Calculations on orthorhombic Au6HfMg5 [#71] with r2SCAN yield a reflectance at a wavelength of 450 nm of 71 %, a reflectance at a wavelength of 550 nm of 76 %, a reflectance at a wavelength of 633 nm of 77 % and a reflectance at a wavelength of 650 nm of 78 %.
With r2SCAN, we obtain for rhombohedral RuCo3Sc2 [#166] a reflectance at a wavelength of 450 nm of 61 %, a reflectance at a wavelength of 550 nm of 60 %, a reflectance at a wavelength of 633 nm of 59 % and a reflectance at a wavelength of 650 nm of 60 %.
With r2SCAN, we obtain for orthorhombic BiY6S4 [#63] a reflectance at a wavelength of 450 nm of 31 %, a reflectance at a wavelength of 550 nm of 47 %, a reflectance at a wavelength of 633 nm of 54 % and a reflectance at a wavelength of 650 nm of 56 %.
Calculations on rhombohedral Mo6ErSe8 [#148] with r2SCAN yield a reflectance at a wavelength of 450 nm of 43 %, a reflectance at a wavelength of 550 nm of 45 %, a reflectance at a wavelength of 633 nm of 45 % and a reflectance at a wavelength of 650 nm of 44 %.